formula  symmetry  case  functional  remark  result
BaTe(100) [Fm-3m] on a BaTiO3(100) [P4mm] substrate  -  -  r2SCAN+rVV10  -  ideal work of separation 0.66 J/m2; smallest cross-interface atomic separation 2.59 Å; potential step due to the interface dipole -0.28 eV
Tl2CdGeO4  No. 82  -  GGA-PBEsol  doubtful  average electron effective mass 0.74 m0
FrZnBi  No. 187  -  r2SCAN+rVV10  -  principal component of the electric field gradient at the francium site -23.0 ×10²¹ V/m²; Fr quadrupolar asymmetry parameter η_Q 0.00; principal component of the electric field gradient at the zinc site 9.79 ×10²¹ V/m²; Zn quadrupolar asymmetry parameter η_Q 0.00; size of the Zn NMR quadrupolar coupling C_Q 28.9 MHz; highest Zn NQR frequency 8.67 MHz
Ta3W2Mo4  No. 164  -  r²SCAN  -  elastic modulus c11 404 GPa; elastic modulus c12 184 GPa; elastic modulus c13 200 GPa; elastic modulus c33 386 GPa; elastic modulus c44 131 GPa; elastic modulus c14 25.3 GPa
Ta2O5-Ga2O3-ZrO2 glass (34.7 mol% ZrO2 and 20.7 mol% Ga2O3, balance Ta2O5)  -  -  r2SCAN+rVV10  a learned potential made the glass  material density 6.744 g/cc; Young's modulus 105.820 GPa; mean number of nearest neighbours around a cation 5.559; average bond length d_avg 1.989 Å; ΔE_f -2.938 eV per atom
Cs2VI2Br4  No. 139  -  r2SCAN+U+rVV10  -  formation energy relative to the convex hull 80 meV per atom; D_calc 4.59 g/cc; E_form (SOC) -1.304 eV per atom
spinel Ni2GeO4  -  neutral O-site vacancy (VO), O-rich  r2SCAN+U  -  E_form 4.36 eV
NiSbBO5  No. 15  -  r2SCAN+U shifted to the HSE06 gap  -  refractive index at 589 nm at 12° to the c axis 1.87; n (E ∥ b, λ = 589 nm) 1.96; index of refraction at 589 nm along a principal axis tilted 37° from a 1.96
C2H6FeO6  No. 14  -  r2SCAN+U+rVV10 shifted to the HSE06 gap  -  refractive index at 589 nm at 39° to the c axis 1.57; n (E ∥ b, λ = 589 nm) 1.57; index of refraction at 589 nm along a principal axis tilted 32° from a 1.66
Nb2FeNiSi2  Pmc21  -  r²SCAN  -  magnetic moment per atom 0.00 Bohr magnetons per atom
SnSiCo6Ge4  No. 191  -  DFT-LDA  doubtful: it includes the strain energy of another functional's geometry  excess enthalpy over a mechanical mixture of P6/mmm SnCo3Ge2 and P6/mmm SiCo3Ge2 21.47 meV per atom
LaRhPt  No. 74  -  GGA-PBEsol  -  lowest q = 0 optical phonon frequency ν_opt (minus sign if imaginary) 62.04 cm-1; electron-phonon coupling constant λ 0.473; electron mean free path λ (300 K) 3.817 nm